{"compound": "Ba5Sb2Te", "space_group": "Cmcm, no. 63", "method": "r2SCAN+rVV10", "volume of the unit cell [Å³]": 1338, "number of atoms in the cell": 32, "volume per atom [Å³]": 41.80}
{"compound": "Ag2AuCu5", "space_group": "Cmmm", "method": "DFT (PBEsol)", "volume of the unit cell [Å³]": 215.3, "number of formula units Z": 2}
{"compound": "In2Ga2AlSb5", "space_group": "R3m", "method": "PET-MAD-S 1.6 (machine-learned potential)", "volume of the unit cell (hexagonal axes) [Å³]": 943.7, "number of formula units Z": 3, "volume per atom [Å³]": 31.46}
{"compound": "Y4CAsS2", "space_group": "I4/mmm, no. 139", "method": "r2SCAN meta-GGA", "volume of the unit cell (16 atoms) [Å³]": 336.6}
{"compound": "Ti2SnC MAX phase", "space_group": "P63/mmc", "method": "OFR2", "volume of the unit cell (8 atoms) [Å³]": 117.6}
{"compound": "TaGeSi", "space_group": "C2/m, no. 12", "method": "SevenNet-l3i5 (machine-learned potential)", "volume of the unit cell (Z = 4) [Å³]": 184.8}
{"compound": "LaCoSi", "space_group": "P4/nmm", "method": "MACE-MPA-0 (machine-learned potential)", "volume of the unit cell (Z = 2) [Å³]": 119.1, "volume per atom [Å³]": 19.84}
{"compound": "TiSi3O8", "space_group": "Pmmm", "method": "DFT (PBEsol)", "volume of the unit cell [Å³]": 102.4, "number of atoms in the cell": 12}
{"compound": "HfTe2", "space_group": "P6_3mc, no. 186", "method": "r2SCAN+rVV10", "volume of the unit cell (6 atoms) [Å³]": 188.0, "volume per atom [Å³]": 31.34}
{"compound": "α-CuAlCl4", "method": "r2SCAN+rVV10", "volume of the unit cell (Z = 2) [Å³]": 280.7, "volume per atom [Å³]": 23.39}
{"compound": "PdGa2Br6Cl2", "space_group": "C2/m, no. 12", "method": "r2SCAN+rVV10", "volume of the unit cell (Z = 2) [Å³]": 653.2}
{"compound": "Ga6P3Sb2As", "space_group": "C2, no. 5", "method": "r2SCAN meta-GGA", "volume of the unit cell [Å³]": 559.5, "number of formula units Z": 2, "volume per atom [Å³]": 23.31}
{"compound": "Bi2Te3·4H2O", "space_group": "Cm, no. 8", "method": "optB86b-vdW", "volume of the unit cell [Å³]": 589.2, "number of formula units Z": 2}
{"compound": "Li12BiSb3", "space_group": "Pm-3m", "method": "DFT (PBEsol)", "volume of the unit cell [Å³]": 278.2, "number of atoms in the cell": 16}
{"compound": "NiGa3S6", "space_group": "P1, no. 1", "method": "r2SCAN meta-GGA", "volume of the unit cell (10 atoms) [Å³]": 214.0}
{"compound": "LaTe3", "space_group": "Cmcm, no. 63", "method": "optB86b-vdW", "volume of the unit cell (16 atoms) [Å³]": 512.8, "volume per atom [Å³]": 32.05}
{"compound": "SnSi7C4Ge4", "space_group": "P3m1, no. 156", "method": "rev-vdW-DF2", "volume of the unit cell [Å³]": 249.4, "number of formula units Z": 1}
{"compound": "MgBe2F6", "space_group": "C2", "method": "r2SCAN meta-GGA", "volume of the unit cell (18 atoms) [Å³]": 308.2}
{"compound": "IrRu3", "space_group": "P6_3/mmc, no. 194", "method": "WC", "volume of the unit cell (8 atoms) [Å³]": 108.5}
{"compound": "Ti2Nb3N6", "space_group": "P6_3/mcm, no. 193", "method": "r2SCAN meta-GGA", "volume of the unit cell [Å³]": 235.2, "number of atoms in the cell": 22}
{"compound": "CaMg2As2O8", "space_group": "P-3, no. 147", "method": "r2SCAN+rVV10", "volume of the unit cell (Z = 1) [Å³]": 187.9, "volume per atom [Å³]": 14.45}
{"compound": "elpasolite Rb2NaErF6", "method": "r2SCAN meta-GGA", "volume of the unit cell (Z = 4) [Å³]": 676.8}
{"compound": "Sn3SSeTe", "space_group": "I4mm, no. 107", "method": "DFT (PBE)", "volume of the unit cell (12 atoms) [Å³]": 350.9, "volume per atom [Å³]": 29.24}
{"compound": "Mn2SiC", "space_group": "R-3m, no. 166", "method": "r2SCAN meta-GGA", "volume of the unit cell (hexagonal axes, 12 atoms) [Å³]": 125.9}
{"compound": "Hf2ZrS4Se2", "space_group": "P3m1, no. 156", "method": "r2SCAN+rVV10", "volume of the unit cell (9 atoms) [Å³]": 210.5}
{"compound": "Li3PO4", "space_group": "I-42m, no. 121", "method": "r2SCAN meta-GGA", "volume of the unit cell [Å³]": 151.8, "number of atoms in the cell": 16, "volume per atom [Å³]": 9.488}
{"compound": "MgCdH4F8", "space_group": "F222", "method": "r2SCAN meta-GGA", "volume of the unit cell [Å³]": 516.8, "number of atoms in the cell": 56}
{"compound": "Mg4ZrAg", "space_group": "P4/mmm, no. 123", "method": "TM", "volume of the unit cell (Z = 1) [Å³]": 121.7, "volume per atom [Å³]": 20.28}
{"compound": "TiNbRh4Al2", "space_group": "Pmm2, no. 25", "method": "SevenNet-l3i5 (machine-learned potential)", "volume of the unit cell (Z = 1) [Å³]": 120.2}
{"compound": "Mo3Al2", "space_group": "P4/mbm, no. 127", "method": "LAK", "volume of the unit cell [Å³]": 156.7, "number of atoms in the cell": 10}
{"compound": "La2AgIn3", "space_group": "P3m1, no. 156", "method": "HISS+SOC", "volume of the unit cell [Å³]": 166.5, "number of formula units Z": 1}
{"compound": "LaLuCuSbTe2", "space_group": "Cmcm, no. 63", "method": "r2SCAN+rVV10", "volume of the unit cell (24 atoms) [Å³]": 656.9}